DFT results

Q: What does r2SCAN+U give for corundum-type Co₄Nb₂O₉?
A: The vibrational Helmholtz energy A_vib at 50 K is 63 meV/atom, the vibrational Helmholtz energy A_vib at 100 K is 61 meV/atom, the vibrational Helmholtz energy A_vib at 200 K is 52 meV/atom, the vibrational Helmholtz energy A_vib at 298 K is 36 meV/atom, the vibrational Helmholtz energy A_vib at 600 K is -53 meV/atom and the vibrational Helmholtz energy A_vib at 1000 K is -226 meV/atom.

Task: estimate the r2SCAN result for GaRhO₃ (R3̄, No. 148).
Answer: vibrational Helmholtz energy A_vib at 50 K 73 meV/atom, vibrational Helmholtz energy A_vib at 100 K 72 meV/atom, vibrational Helmholtz energy A_vib at 200 K 66 meV/atom, vibrational Helmholtz energy A_vib at 298 K 53 meV/atom, vibrational Helmholtz energy A_vib at 600 K -22 meV/atom and vibrational Helmholtz energy A_vib at 1000 K -176 meV/atom

Task: estimate the r2SCAN result for AgZnF₆ (R3̄, No. 148).
Answer: vibrational Helmholtz energy A_vib at 50 K 48 meV/atom, vibrational Helmholtz energy A_vib at 100 K 45 meV/atom, vibrational Helmholtz energy A_vib at 200 K 32 meV/atom, vibrational Helmholtz energy A_vib at 298 K 10 meV/atom, vibrational Helmholtz energy A_vib at 600 K -99 meV/atom and vibrational Helmholtz energy A_vib at 1000 K -300 meV/atom